DFT-r2SCAN predicts that ZnIr$_6$Hf$_5$ (Immm) has an ε$_2$^inter(0.5 eV) of 25, an ε$_2$^inter(0.75 eV) of 22, an ε$_2$^inter(1 eV) of 24, an ε$_2$^inter(1.25 eV) of 22, an ε$_2$^inter(1.5 eV) of 22 and an ε$_2$^inter(2 eV) of 19. r2SCAN+rVV10 gives ordered SnSe$_{0.5}$S$_{0.5}$ (Pmc2$_1$) an energy of exfoliation of 32.1 meV/Å^2, an E$_{exf}$ of 147 meV/atom and a work function difference ΔΦ between the two faces of the monolayer of 0.01 eV. r2SCAN+rVV10 predicts that amorphous Y29Hf28Al25La18 oxide (remark: a learned potential made the glass) has a Cahill-Pohl minimum thermal conductivity at 300 K of 0.90 W m-1 K-1, a Cahill-Pohl minimum thermal conductivity at high temperature of 1.0 W m-1 K-1, a P-wave velocity V$_P$ of 5.04 km/s and a shear wave velocity of 2.59 km/s. DFT-r2SCAN predicts that NiZr$_4$Ge (I422) has a cell volume per atom of 19.3 Å³/atom. sX-LDA gives a Se-for-I substitution (site 3 of 3) in W$_2$O$_3$I$_4$ (P$\bar{1}$) (1 in every 16 substituted) (remark: doubtful: a hybrid seldom loses a moment, so this one has probably kept a false state from its start) a calculated largest gap near E$_F$ of 0.319 eV, a calculated occupied-unoccupied gap of 0.000 eV, a total spin moment per cell of 0.018 μB and a maximum spin magnetic moment on a single atom of 0.009 μB. r2SCAN+U gives monoclinic YbCoB5O10 (#14) a per-atom electron population of the occupied Yb(5d) states of 1.1, an occupied Yb 5d band centre relative to the VBM of -3.63 eV, a per-atom electron population of the occupied Yb(4f) states of 13.1, an occupied Yb 4f band centre relative to the VBM of -1.72 eV, a per-atom electron population of the occupied Co(3d) states of 7.2 and an occupied Co 3d band centre relative to the VBM of -2.22 eV. DFT-r2SCAN predicts that Ca11Fe2N10 (Cm) has a spontaneous electric polarisation (P$_s$) of 20.3 μC/cm2, a ferroelectric switching barrier (upper bound) of 28.4 meV/atom, an upper bound to the double-well depth of the polar distortion of 28.4 meV/atom, an upper limit on the intrinsic ferroelectric switching field E$_{sw}$ of 20.2 MV/cm and an energy difference ΔE (non-polar reference minus polar structure) of 28.4 meV/atom. DFT-r2SCAN predicts that Rb$_2$Cs$_4$OTe$_2$ (C2/m) has an enthalpy of formation of -1.22 eV per atom. the study of a defect (r2SCAN+rVV10, against HSE06's band edges) predicts that Co in an interstitial position in Pb$_2$SbI (R$\bar{3}$m) has a formation energy of the defect with the Fermi level at mid-gap, under growth conditions that favour it of 1.81 eV and a formation energy of the interstitial with the Fermi level at midgap, referenced to the pure element of 1.81 eV. DFT-r2SCAN gives ordered CaAuIn$_{0.5}$Al$_{1.5}$ (Cm) a reflectance at 450 nm of 59 %, a reflectance at 550 nm of 53 %, a reflectance at 633 nm of 55 % and a reflectance at 650 nm of 55 %. DFT-PBEsol gives Hg2OS (Cm) (on the lattice of Cd2OS) (remark: without LO-TO splitting) a top zone-centre optical mode of 443 cm⁻¹. r2SCAN+rVV10 predicts that B$_{0.44}$Ge$_{0.36}$Si$_{0.2}$O$_{1.78}$ glass (remark: a learned potential made the glass) has a dielectric constant (electronic part) of 2.30 and an ε$_{static}$ of 4.25. r2SCAN+rVV10 predicts that SbAsS$_3$ (Pnma) has a net spin moment of 0.00 μ_B/atom. DFT-HSE06 gives SbBO$_3$ (P2$_1$/c) a calculated minimum vertical gap between the valence and conduction bands of 4.36 eV, a calculated E$_{gap}$ with SO coupling of 4.34 eV and a calculated minimum direct band gap with spin-orbit coupling of 4.34 eV. DFT-r2SCAN gives K3Na2AlF9 (P-3m1) a Curie temp. of 127 K, a magnetic ordering temperature in the mean-field approximation of 323 K, a Θ$_{CW}$ of 323 K and a magnon bandwidth of 847 meV. DFT-r2SCAN gives Pt$_{12}$Ni$_3$Mo (P4/mmm) a density of states at the Fermi level with spin-orbit coupling of 1.12 per eV per atom. DFT-HSE06 predicts that Zr$_3$C$_2$Si (P6$_3$/mmc) has a lowest zone-center optical phonon frequency (negative if imaginary) of 67.33 cm⁻¹. DFT-r2SCAN gives ZnSr$_4$O$_5$ (Pca2$_1$) (spin polarisation off) an enthalpy of formation of -2.69 eV per atom. DFT-r2SCAN predicts that NbO$_2$ (I4$_1$/a) (temperature: 600 K) has a κ$_L$ along a in a single 100 nm grain of 3.3 W m-1 K-1, an intragranular κ$_{lat}$ along the b axis (grain size 100 nm) of 3.3 W m-1 K-1 and a c-axis κ$_{ph}$ within one 100 nm crystallite of 4.3 W m-1 K-1. DFT-r2SCAN predicts that La2Rh2O7 (Fd-3m) has an elastic tensor component C$_{11}$ of 276 GPa, an elastic tensor component C$_{12}$ of 146 GPa and an elastic tensor component C$_{44}$ of 83.2 GPa. DFT-r2SCAN gives WFr$_3$H$_7$ (Fmm2) an electron effective mass along the c axis of 0.76 m_0, a m$_e$*[010] of 0.84 m_0 and an electron effective mass along the a axis of 1.1 m_0. DFT-r2SCAN predicts that ordered NaSe$_{0.75}$S$_{0.25}$ (P3m1) has an effective mass of electrons of 0.37 m_0. r2SCAN+SOC predicts that NiFeScP$_2$ (I$\bar{4}$m2) has a net spin magnetization of 0.29 T. DFT-PBEsol gives AgKCsSb (P2$_1$/m) a calculated energy band gap of 1.04 eV.